Simulation summary

According to HSE, a disordered solid solution of Bi2Te2Se0.733S0.267 [R-3m] has a calculated bowing parameter b of the energy gap of 0.11 eV.